First-principles data

When triclinic C10H20N6NiO8S2 (space group P-1) (at 0.5 GPa) is calculated with HSE06+D3(BJ) (remark: doubtful: the cell isn't fully relaxed), the calculated minimum vertical band gap is 3.690 eV.
When trigonal RhPBr2 (space group P3m1) is calculated with r2SCAN+rVV10, the energy above the convex hull is 0.0 meV/atom, the cohesive energy per atom is 3.73 eV/atom and the density is 5.57 g/cm3.
When SrZnIn2 (space group Cmcm) is calculated with r²SCAN, the enthalpy of formation is -0.4 eV/atom.
When cubic LaAg3Ti4O12 (space group Im-3) is calculated with r²SCAN, the dNN(Ti–O) is 1.97 Å, the dNN(Ag–O) is 2.24 Å and the dNN(La–O) is 2.64 Å.
We ran r2SCAN+rVV10 on CaZn2As2(10-11) covered by AlInN2(100) [wurtzite (11-20)] and found that its interfacial work of separation is 1.49 J/m², its minimum distance across the interface d_min is 1.92 Å and its interface dipole barrier is -0.0767 eV.
When tetragonal Cr6MnFe (space group P4/mmm) is calculated with r²SCAN, the unscreened plasma frequency is 2.48 eV, the RMS Fermi velocity is 3.06 ×10⁵ m/s, the ρλ is 27.6 ×10⁻¹⁶ Ω m², the lowest free-carrier plasma energy is 2.35 eV, the ħω_p (max) is 2.54 eV and the resistivity scaling figure of merit ρλ for the best axis is 25.6 ×10⁻¹⁶ Ω m².
When monoclinic MgLa2HfO6 (space group C2/m) is calculated with r²SCAN, the average of the 6 shortest interatomic distances from the Hf site is 2.072 Å.
When O vacancy in YAlTeO6 (space group P-31c) is calculated with DD-RSH-CAM (remark: further charges may be stable), the (+2/+1) charge transition level above the VBM is 3.54 eV, the (+2/+1) charge transition level below the CBM is 3.98 eV, the (+1/0) charge transition level above the VBM is 3.72 eV and the (+1/0) charge transition level below the CBM is 3.79 eV.
We ran HSE06 + SOC on electrons in Ba3(BO3)P (space group P63/mmc) and found that its (PF/τ)_max (300 K) is 8.9 ×10¹⁰ W/(m K² s) and its (PF/τ)_max (600 K) is 25 ×10¹⁰ W/(m K² s).
We ran r²SCAN on tetragonal Sc2Ti2Sn2N (space group I4/mmm) and found that its unsigned quadrupole coupling constant (QCC) of Ti is 45.5 MHz, its Ti NQR frequency ν_NQR (highest line) is 9.72 MHz, its principal component of the electric field gradient at the tin site is -2.23 ×10²¹ V/m², its electric field gradient asymmetry η at the tin nucleus is 0.09, its principal component of the electric field gradient at the nitrogen site is 1.62 ×10²¹ V/m² and its electric field gradient asymmetry η at the nitrogen nucleus is 0.11.
We ran r2SCAN + SOC on orthorhombic AuAsTe (space group Pca21) (remark: The undoped crystal's own electrons and holes change the coefficient by 10 μV/K or more up to 10¹⁸ per cm³ at 600 K and up to 10¹⁹ at 900 K, and the second set's often at heavier doping and lower temperature too. Those values, of which some even have their sign reversed, hang on the gap, and on giving electrons and holes the same relaxation time. r2SCAN usually makes a gap too narrow. HSE06 gives these bands a gap of 0.72 eV) and found that its thermoelectric power of the undoped crystal at 300 K is -158 uV/K, its thermoelectric power of the undoped crystal at 600 K is -88 uV/K and its thermoelectric power of the undoped crystal at 900 K is -58 uV/K.
When monoclinic Li5Ag5Sc6In4O20 (space group C2/m) is calculated with r²SCAN, the ion-clamped dielectric constant (r²SCAN) is 4.59.